Calculated properties

* K2GeSe3 (P-1), Se vacancy, site 2i at 0.37 0.81 0.92, in the growth that favours it most: r2SCAN+rVV10 with HSE06 band edges (remark: further charges may be stable) formation energy (EF = Eg/2) 0.99 eV
* GaNbBr6 (#148): PET-MAD-S 1.6 (machine-learned potential) arithmetic mean of the Voigt and Reuss shear moduli 6.20 GPa, aggregate Young's modulus Y (VRH) 15.37 GPa, C11 20.48 GPa, C12 4.55 GPa, C13 4.97 GPa, C33 18.91 GPa
* cubic GaP(110) on cubic SrTiO3(110), fit 3: r2SCAN+rVV10 with HSE06 band edges valence band offset Ev(GaP) − Ev(SrTiO3) 1.67 eV, conduction band offset Ec(GaP) − Ec(SrTiO3) 0.551 eV
* IrInSc2O8 (#65), temperature: 300 K: DFT-r2SCAN κL,a 11 W m⁻¹ K⁻¹, lattice contribution to the b-axis thermal conductivity 7.7 W m⁻¹ K⁻¹, lattice thermal conductivity along the c axis 11 W m⁻¹ K⁻¹
* InClBr2 (P1), sheet, 1 layer: r2SCAN+D3(BJ) cleavage energy Ecl 0.17 J/m²
* Sc5GeS5, (100) film, about 11 Å thick (on the ordered crystal's own axes): DFT-r2SCAN N(E) within ~0.2 eV of EF 0.378 states/eV per atom
* Zn2Cu2Sr3As4 (#164): DFT-r2SCAN (remark: without LO-TO splitting) highest Γ-point phonon frequency 202 cm-1
* InNiPdZn (#216): DFT-HSE06 enthalpy of formation -0.42 eV/atom
* MoFe3Sr4O12 (#229): r2SCAN+U EFG Vzz (Sr) 3.00 ×10²¹ V/m², asymmetry parameter of the electric field gradient at Sr 0.18, size of the Sr NMR quadrupolar coupling CQ 22.1 MHz, highest pure quadrupole resonance frequency of strontium 3.68 MHz, EFG Vzz (Fe) -4.45 ×10²¹ V/m², asymmetry parameter of the electric field gradient at Fe 0.12
* Ti4CdCu3O12 (#204): DFT-r2SCAN distance to the convex hull 32 meV per atom, E_coh per atom 5.61 eV/atom, calculated density 5.66 g/cm^3
* Mn2CeSi2 (#139): DFT-r2SCAN plasma frequency 2.23 eV, rms band velocity at the Fermi level 2.11 ×10⁵ m/s, resistivity–mean free path product (ρλ) 22.4 ×10⁻¹⁶ Ω m², minimum plasma energy ħω_p 2.00 eV, highest plasma frequency ωp in any direction 2.63 eV, resistivity–mean free path product along the best axis 16.3 ×10⁻¹⁶ Ω m²
* SnNiSrGe2 (#107): DFT-r2SCAN enthalpy of formation -0.42 eV/atom
* OsPuBa2O6 (#225): DFT-r2SCAN calculated band gap 0.00 eV
* cubic Y2O3, N(O)–Hf(Y): DFT-HSE06 binding energy for EF = Ev + Eg/2 (positive if bound) 0.71 eV, binding energy for n-type limit, EF = Ec (positive if bound) 0.25 eV, binding energy for neutral defects (positive if bound) 3.46 eV
* LiSbO2 (#14): DFT-HSE06 calculated minimum direct band gap 4.31 eV
* ThP2S6 (#84), temperature: 300 K: r2SCAN+rVV10 lattice thermal conductivity along the a axis within a single 100 nm grain 1.1 W m⁻¹ K⁻¹, b-axis lattice thermal conductivity of a single 100 nm grain 1.1 W m⁻¹ K⁻¹, grain-interior phonon thermal conductivity parallel to c at 100 nm grain size 1.5 W m⁻¹ K⁻¹
* Pb2(SO4)F2 (C2/c), Cl on O's site, site 8f at 0.09 0.36 0.29: DFT-HSE06 (+/-) charge transition level above the VBM 2.40 eV, (+/-) charge transition level below the CBM 2.66 eV
* Ni3Sn-type La3Al (P63/mmc), (0001) surface, ending in La3Al over La3Al: DFT-r2SCAN Δz of surface La (positive away from the slab center) -0.01 Å, Δz of surface Al (positive away from the slab center) -0.11 Å
* Mn4Be3Ge3O12Se (#218): r2SCAN+U and HSE06 electronic contribution to the dielectric constant 3.19, lattice contribution to the static dielectric constant 3.78, n 1.78, optical anisotropy Δn 0.000, electronic zero-frequency reflectivity R(0) 0.079, optical polarizability 31.1 Å³ per formula unit
* TaHfSe4 (#10): r2SCAN+rVV10 volume-specific absorption cross-section σ_abs/V of a small sphere in H₂O (400–700 nm) 20 μm²/μm³, volume-specific absorption cross-section σ_abs/V of a small sphere in H₂O (700–1350 nm) 6.7 μm²/μm³
* ZnLa2BaO5 (#140): DFT-r2SCAN calculated minimum direct band gap 3.89 eV
* W2InRbO8 (#164), positive charge carriers (holes): HSE06+SOC maximum PF/τ at room temperature 22 ×10¹⁰ W/(m K² s), maximum PF/τ at 600 K 27 ×10¹⁰ W/(m K² s), maximum PF/τ at 900 K 28 ×10¹⁰ W/(m K² s)
* ZnY3 (#63): DFT-r2SCAN average Bader volume of Y 24.6 Å3, average Bader volume of Zn 35.7 Å3
* Co2RaF6 (#162): r2SCAN+U electron DOS mass mde 19 m0, conduction-band effective DOS at room temperature 2.1e+21 cm^-3, separation between the lowest conduction band and the next one of the same spin 0.00 eV, spin splitting between the conduction band edges 0.08 eV, effective mass of holes 14 m0, density of states effective mass of holes 8.3 m0
* Cs3IO5 (#63), Va(O), 8g, (x, y, z) = (0.19, 0.75, 0.25), μi fixed by the compound's decomposition phases: r2SCAN with HSE06 band edges (remark: further charges may be stable) formation energy (EF = Eg/2) 0.40 eV
* PdCo2 (#227): DFT-r2SCAN calculated density 10 g/cm^3
* Cs4TlF5 (I4): DFT-r2SCAN (remark: without LO-TO splitting) highest Γ-point phonon frequency 223 cm-1
* Fe2Sr3O8 (#166): DFT-HSE06 calculated band gap 1.71 eV
* TiAg2Cs2S4 (#132), Zr(Ti), 1 of 4 replaced: PBEsol+DMFT largest lasting magnetic moment of any d shell in the paramagnetic regime 0.067 μB, max. instantaneous d moment 1.474 μB
* Tm2Ni2Sn (P4/mbm): DFT-r2SCAN resistivity temperature coefficient α at room temperature 0.35 % per K, specific electrical resistance at 77 K 4.9 μΩ cm, 8 nm wire resistivity at room temperature along the best of three axes 20 μΩ cm, current-weighted electron mean free path at room temperature 6.0 nm, τ_Drude (300 K) 10 fs, Wiedemann–Franz electronic thermal conductivity at room temperature 29 W m⁻¹ K⁻¹
* V3Mn2Ga2 (R-3m): DFT-r2SCAN density of states at the Fermi level 0.19 per eV per atom
* Ti3CrTe6 (#148): DFT-r2SCAN average volume per atom 26.2 Å^3/atom